Calculations on RbAlW2O8 (rubidium aluminum tungstate) in P-3m1 with r2SCAN yield a conventional cell volume (12 atoms) of 201.5 Å³ and a volume per atom of 16.79 Å³.